Simulation summary

## tetragonal LiCu2PSe4 (space group I-42m)
r2SCAN+rVV10 results
magnetic moment: 0.00 μB per formula unit

## hexagonal La2Pt3Zn (space group P63/mmc)
r2SCAN meta-GGA results
magnetic moment: 0.00 μB per formula unit

## cubic ScTaFeCo (space group F-43m)
r2SCAN meta-GGA results
magnetic moment: 1.11 μB per formula unit

## tetragonal Zr4RuPd (space group P4/mmm)
r2SCAN meta-GGA results
magnetic moment: 0.00 μB per formula unit

## cubic Fe3Si (space group Pm-3m)
r2SCAN meta-GGA results
magnetic moment: 7.5 μB per formula unit

## tetragonal Li3Mn8Al5 (space group I4/mmm)
r2SCAN meta-GGA results
remark: the magnetic order is undecided
magnetic moment: 0.00 μB per formula unit

## triclinic HfMo15C8 (space group P1)
r2SCAN meta-GGA results
magnetic moment: 0.00 μB per formula unit

## cubic TiFeCuIn (space group F-43m)
DFT-LDA results
remark: not the ground state
magnetic moment: 0.91 μB per formula unit

## Cu3Au-type ScIr3
r2SCAN meta-GGA results
magnetic moment: 0.00 μB per formula unit

## trigonal Pt2Re2S7Se (space group P3m1)
DFT-LDA results
magnetic moment: 0.00 μB per formula unit

## orthorhombic LaCoSi2 (space group Cmcm)
rVV10 results
magnetic moment: 0.50 μB per formula unit

## tetragonal Zr2PdAu3Zn2 (space group P-4m2)
DFT (PBE) results
magnetic moment: 0.00 μB per formula unit

## monoclinic YMn2O4 (space group C2/c)
r2SCAN+rVV10 results
remark: not the ground state
magnetic moment: 9.00 μB per formula unit

## tetragonal FeCuAl (space group P4/nmm)
r2SCAN meta-GGA results
magnetic moment: 2.30 μB per formula unit

## Fe2Ni (space group Fd-3m)
PBEsol+SOC results
remark: another spin order may be lower
magnetic moment: 4.74 μB per formula unit

## hexagonal KPt3Cu2 (space group P6/mmm)
r2SCAN meta-GGA results
magnetic moment: 0.00 μB per formula unit